Calculated properties

| Formula | Space group | Functional | Result | measured |
|---|---|---|---|---|
| Ba2SmNbO6 | Fm-3m | r²SCAN | shear modulus G 74.1 GPa; elastic modulus (E) 190 GPa; Poisson ratio 0.28; D_calc 6.49 g cm⁻³; B 145 GPa; universal anisotropy index (5G_V/GR + KV/KR − 6) 0.62 | density = 6.666 g/cm³ |
| NaGdFeH6 | F-43m | r²SCAN | shear modulus G 50.6 GPa; elastic modulus (E) 123 GPa; Poisson ratio 0.22; D_calc 5.02 g cm⁻³; B 72.7 GPa; universal anisotropy index (5G_V/GR + KV/KR − 6) 0.02 | - |
| Sc4Ir2Cu | R-3m | r²SCAN | shear modulus G 42.9 GPa; elastic modulus (E) 115 GPa; Poisson ratio 0.34; D_calc 7.99 g cm⁻³; B 121 GPa; universal anisotropy index (5G_V/GR + KV/KR − 6) 0.39 | - |
| YAgTe2O8 | I-4 | r²SCAN | shear modulus G 32.8 GPa; elastic modulus (E) 88.6 GPa; Poisson ratio 0.35; D_calc 6.09 g cm⁻³; B 97.7 GPa; universal anisotropy index (5G_V/GR + KV/KR − 6) 0.73 | - |
| Y2FeIrAl4 | Amm2 | r²SCAN | shear modulus G 49.2 GPa; elastic modulus (E) 126 GPa; Poisson ratio 0.28; D_calc 5.92 g cm⁻³; B 92.0 GPa; universal anisotropy index (5G_V/GR + KV/KR − 6) 0.68 | - |
| La5SbTe5 | C2/m | r2SCAN+rVV10 | shear modulus G 24.9 GPa; elastic modulus (E) 63.4 GPa; Poisson ratio 0.27; D_calc 5.98 g cm⁻³; B 46.6 GPa; universal anisotropy index (5G_V/GR + KV/KR − 6) 2.4 | - |
| TlCu3Te3 | R-3 | r²SCAN | shear modulus G 8 GPa; elastic modulus (E) 23 GPa | - |
| Ba4RhGa3 | Pmm2 | r²SCAN | shear modulus G 10.1 GPa; elastic modulus (E) 26.7 GPa; Poisson ratio 0.31; D_calc 5.30 g cm⁻³; B 22.0 GPa; universal anisotropy index (5G_V/GR + KV/KR − 6) 2.3 | - |
| D019 WCo3 | - | r²SCAN | shear modulus G 133 GPa; elastic modulus (E) 340 GPa; Poisson ratio 0.28; D_calc 13 g cm⁻³; B 254 GPa; universal anisotropy index (5G_V/GR + KV/KR − 6) 0.18 | - |
| YMg4Ga2 | P42/mnm | r²SCAN | shear modulus G 26.4 GPa; elastic modulus (E) 68.1 GPa; Poisson ratio 0.29; D_calc 3.59 g cm⁻³; B 53.5 GPa; universal anisotropy index (5G_V/GR + KV/KR − 6) 1.6 | - |
| Rh5Pt7 | C2/m | r²SCAN | shear modulus G 100 GPa; elastic modulus (E) 264 GPa; Poisson ratio 0.32; D_calc 17.7 g cm⁻³; B 242 GPa; universal anisotropy index (5G_V/GR + KV/KR − 6) 0.36 | - |
| La3AuSi3 | Imm2 | PBEsol | shear modulus G 31 GPa; elastic modulus (E) 83 GPa | - |
| BaMnO(BO3) | Pnma | r2SCAN+U | shear modulus G 40.0 GPa; elastic modulus (E) 105 GPa; Poisson ratio 0.31; D_calc 4.96 g cm⁻³; B 91.5 GPa; universal anisotropy index (5G_V/GR + KV/KR − 6) 1.1 | - |
| Sr3CaMn2FeO10 | I4mm | r2SCAN+U | shear modulus G 93.6 GPa; elastic modulus (E) 233 GPa; Poisson ratio 0.25; D_calc 5.24 g cm⁻³; B 153 GPa; universal anisotropy index (5G_V/GR + KV/KR − 6) 0.05 | - |
| Hf3Zr6N | Cmc21 | r²SCAN | shear modulus G 59.5 GPa; elastic modulus (E) 151 GPa; Poisson ratio 0.27; D_calc 8.60 g cm⁻³; B 111 GPa; universal anisotropy index (5G_V/GR + KV/KR − 6) 0.01 | - |
| Sc4SnC2Se | P-6m2 | r²SCAN | shear modulus G 76.1 GPa; elastic modulus (E) 185 GPa; Poisson ratio 0.22; D_calc 4.79 g cm⁻³; B 109 GPa; universal anisotropy index (5G_V/GR + KV/KR − 6) 0.04 | - |
| TiRuAl | Cmcm | r²SCAN | shear modulus G 96.4 GPa; elastic modulus (E) 245 GPa; Poisson ratio 0.27; D_calc 6.64 g cm⁻³; B 175 GPa; universal anisotropy index (5G_V/GR + KV/KR − 6) 0.39 | - |
| Ir2Ga | C2/m | r²SCAN | shear modulus G 120 GPa; elastic modulus (E) 316 GPa; Poisson ratio 0.31; D_calc 17.7 g cm⁻³; B 279 GPa; universal anisotropy index (5G_V/GR + KV/KR − 6) 0.29 | - |
| Mg3Ru2ZnSn3 | P-62m | r²SCAN | shear modulus G 49.4 GPa; elastic modulus (E) 127 GPa; Poisson ratio 0.29; D_calc 7.21 g cm⁻³; B 101 GPa; universal anisotropy index (5G_V/GR + KV/KR − 6) 0.13 | - |
| NbMnPd6 | P4/mmm | r²SCAN | shear modulus G 82.6 GPa; elastic modulus (E) 215 GPa; Poisson ratio 0.30; D_calc 10.8 g cm⁻³; B 183 GPa; universal anisotropy index (5G_V/GR + KV/KR − 6) 0.50 | - |
| ScZrCu6 | Pmm2 | r²SCAN | shear modulus G 39.5 GPa; elastic modulus (E) 108 GPa; Poisson ratio 0.36; D_calc 7.65 g cm⁻³; B 132 GPa; universal anisotropy index (5G_V/GR + KV/KR − 6) 0.45 | - |
| Lu3AlO6 | R-3 | r²SCAN | shear modulus G 80.4 GPa; elastic modulus (E) 209 GPa; Poisson ratio 0.30; D_calc 8.71 g cm⁻³; B 176 GPa; universal anisotropy index (5G_V/GR + KV/KR − 6) 0.36 | - |
| TaMnB4 | P6/mmm | r²SCAN | shear modulus G 167 GPa; elastic modulus (E) 393 GPa; Poisson ratio 0.17; D_calc 9.02 g cm⁻³; B 176 GPa; universal anisotropy index (5G_V/GR + KV/KR − 6) 1.2 | - |
| Tl2WO6 | P321 | r²SCAN | shear modulus G 25 GPa; elastic modulus (E) 69 GPa | - |